According to r2SCAN+U, Cr2Nb4O13 [Cm] has a total magnetic moment of 0.00 μB/formula unit. At the r2SCAN level, YNi5 [P6/mmm] shows a total magnetic moment of 1.89 μB/formula unit. At the r2SCAN+rVV10 level, Ge5Se4S [C2/m] shows a total magnetic moment of 0.00 μB/formula unit. At the r2SCAN level, RbGdSe2 [R-3m] shows a total magnetic moment of 0.00 μB/formula unit. According to r2SCAN, Co2Zn3 [P4132] has a total magnetic moment of 3.13 μB/formula unit. At the r2SCAN+U+rVV10 level, Tl2AgVCl6 [C2/m] shows a total magnetic moment of 0.00 μB/formula unit. At the r2SCAN level, ScTaC [Pmmn] shows a total magnetic moment of 0.00 μB/formula unit. According to HSE06, YbGa7Al7SiAs16 [C2] has a total magnetic moment of 0.00 μB/formula unit. At the r2SCAN+U level, Cs2USBr5 [I4mm] shows a total magnetic moment of 0.00 μB/formula unit. At the r2SCAN+rVV10 level, Y2Se3 [Fddd] shows a total magnetic moment of 0.00 μB/formula unit. According to HSE03, MnFe2Co3 [P4/mmm] has a total magnetic moment of 14.31 μB/formula unit. At the PBEsol+SOC level, ErPtSb [F-43m] (remark: other calculations of this phase find no net moment) shows a total magnetic moment of 2.60 μB/formula unit. At the r2SCAN+rVV10 level, lead hydroxyiodide (Pb(OH)I) [P3m1] shows a total magnetic moment of 0.00 μB/formula unit. According to r2SCAN+rVV10, MgMn2C [R3m] (remark: another spin order may be lower) has a total magnetic moment of 4.78 μB/formula unit. At the r2SCANh level, Rb16Li8Al8H47F [P1] shows a total magnetic moment of 0.00 μB/formula unit. According to r2SCAN+rVV10, olivine-type sodium tetrafluoroberyllate has a total magnetic moment of 0.00 μB/formula unit. At the PBE level, osmium disulfide (OsS2) [Pnnm] shows a total magnetic moment of 0.00 μB/formula unit. According to r2SCAN+U, Sr2FeHfO6 [R-3] has a total magnetic moment of 4.0 μB/formula unit. According to vdW-DF3-opt2, LaCdO2I [Cmc21] has a total magnetic moment of 0.00 μB/formula unit. At the vdW-DF-cx level, FeRh2In3 [P4/mmm] (remark: not the ground state) shows a total magnetic moment of 2.29 μB/formula unit. According to r2SCAN, Th5Al6 [Cmmm] (remark: the magnetic order is undecided) has a total magnetic moment of 0.00 μB/formula unit. According to PBEsol, MnP-type PtGe [Pnma] has a total magnetic moment of 0.00 μB/formula unit. At the r2SCAN level, Ni2FeSe4 [C2/m] shows a total magnetic moment of 1.77 μB/formula unit. According to r2SCAN, BaWO3F2 [Pm] has a total magnetic moment of 0.00 μB/formula unit. According to PBE, MnGaTe2I [P2/m] has a total magnetic moment of 0.00 μB/formula unit. According to r2SCAN+U+rVV10, MnSnI4 [C2/m] has a total magnetic moment of 0.00 μB/formula unit. According to revPBE, LuFe2O4 [R-3m] (remark: in its own antiferromagnetic order) has a total magnetic moment of 0.00 μB/formula unit. At the PBEsol level, Ru2VGe [Fm-3m] (remark: in its own antiferromagnetic order) shows a total magnetic moment of 0.00 μB/formula unit. According to r2SCAN, La4MnOS6 [P63mc] (remark: not the ground state) has a total magnetic moment of 5.00 μB/formula unit. According to r2SCAN, SrTaS3 [Pnma] has a total magnetic moment of 0.00 μB/formula unit. According to r2SCANh, Cu2SiSe2S [Cmc21] has a total magnetic moment of 0.00 μB/formula unit. At the r2SCAN level, FeNi12Ag3 [P4/mmm] (remark: another spin order may be lower) shows a total magnetic moment of 10.51 μB/formula unit.